Computed values

| Crystal | Space group | Method | Result |
|---|---|---|---|
| Ga2AlP2As | I-4m2 | r²SCAN-L | unit cell volume (12 atoms) 253.7 Å³ |
| CaAgIn | I4/mmm | LDA | unit cell volume 293.1 Å³; number of atoms in the cell 12 |
| AlHfN<sub>4</sub>Zr<sub>2</sub> | Pmm2 | PBEsol | volume of the conventional unit cell 87.83 Å³; number of formula units Z 1; volume per atom 10.98 Å³ |
| Y4RuPd2 | R-3m | r2SCAN | unit cell volume (hexagonal axes) 492.9 Å³; number of formula units Z 3; volume per atom 23.47 Å³ |